At the DFT (r2SCAN) level, magnesium sulfide [R3m] (calculated at 600 K) shows a median mean free path (MFP) of heat-conducting phonons of 29 nm, a median heat-carrier speed of 3.2 km s⁻¹ and a median relaxation time of heat-carrying phonons of 7.8 ps.